{"formula": "YAg2GaAl", "sg": "P4/nmm", "case": "(1 0 0) face, 4.1 Å thick", "xc": "DFT (r2SCAN)", "density of electronic states g(E) within roughly 0.2 eV on either side of the Fermi level [states/eV per atom]": 0.758}
{"formula": "Y2LiSi2", "sg": "P4/mbm", "xc": "r2SCAN+rVV10", "density of electronic states g(E) within roughly 0.2 eV on either side of the Fermi level [states/eV per atom]": 0.531}
{"formula": "TiTaFeRh", "sg": "F-43m", "xc": "r2SCAN+rVV10", "density of electronic states g(E) within roughly 0.2 eV on either side of the Fermi level [states/eV per atom]": 0.770, "⟨vF⟩ [10⁵ m/s]": 3.629, "spin polarization around the Fermi energy [%]": 31.03, "largest single-site spin moment (m_max) [μB]": 1.945}
{"formula": "TiWN", "sg": "I4_1md", "case": "(1 1 0) face, 7.4 Å thick", "xc": "v2-sregTM", "density of electronic states g(E) within roughly 0.2 eV on either side of the Fermi level [states/eV per atom]": 0.750}
{"formula": "CaPt2GaPb", "sg": "P4/nmm", "case": "under biaxial strain of -0.8% in the (001) plane", "xc": "v2-sregTM", "density of electronic states g(E) within roughly 0.2 eV on either side of the Fermi level [states/eV per atom]": 0.484}
{"formula": "Sc4MgZnGa2", "sg": "P4/mmm", "xc": "DFT (r2SCAN)", "density of electronic states g(E) within roughly 0.2 eV on either side of the Fermi level [states/eV per atom]": 0.653}
{"formula": "Ta3Nb5", "sg": "P4/mmm", "xc": "AM05", "density of electronic states g(E) within roughly 0.2 eV on either side of the Fermi level [states/eV per atom]": 1.464}
{"formula": "Mo5Al", "sg": "Cmmm", "case": "on the lattice of Ta5Al", "xc": "SCAN", "density of electronic states g(E) within roughly 0.2 eV on either side of the Fermi level [states/eV per atom]": 0.960}
{"formula": "Y4Al2O", "sg": "I4/mmm", "case": "(100) surface, 11.4 Å film", "xc": "SOGGA", "density of electronic states g(E) within roughly 0.2 eV on either side of the Fermi level [states/eV per atom]": 0.858}
{"formula": "CuSe (copper(II) selenide)", "sg": "R3m", "xc": "DFT (PBEsol)", "density of electronic states g(E) within roughly 0.2 eV on either side of the Fermi level [states/eV per atom]": 0.749}
{"formula": "CoPt4Ni", "sg": "P4/mmm", "case": "+2.25% [100] uniaxial strain", "xc": "DFT (PBEsol)", "density of electronic states g(E) within roughly 0.2 eV on either side of the Fermi level [states/eV per atom]": 1.239, "spin polarization around the Fermi energy [%]": -44.18, "largest single-site spin moment (m_max) [μB]": 2.008, "strain energy per atom [meV atom⁻¹]": 6.764, "uniaxial stress (+ tensile, − compressive) [GPa]": 6.459}
{"formula": "Pb2CaNSb", "sg": "P4/mmm", "xc": "DFT-LDA", "density of electronic states g(E) within roughly 0.2 eV on either side of the Fermi level [states/eV per atom]": 0.368}
{"formula": "Au5Cu", "sg": "Pmmm", "xc": "r2SCAN+D4+SOC", "density of electronic states g(E) within roughly 0.2 eV on either side of the Fermi level [states/eV per atom]": 0.276}
{"formula": "YbHgSn", "sg": "P6_3mc", "case": "under biaxial strain of -1% in the (0001) plane", "xc": "DFT (r2SCAN)", "remark": "doubtful", "density of electronic states g(E) within roughly 0.2 eV on either side of the Fermi level [states/eV per atom]": 0.424}
{"formula": "HfMo3N4", "sg": "I4/mmm", "xc": "DFT (PBEsol)", "density of electronic states g(E) within roughly 0.2 eV on either side of the Fermi level [states/eV per atom]": 0.636}
{"formula": "ZrNiGe", "sg": "P6_3mc", "case": "(10-10) face, 10.6 Å thick", "xc": "DFT (r2SCAN)", "density of electronic states g(E) within roughly 0.2 eV on either side of the Fermi level [states/eV per atom]": 0.622}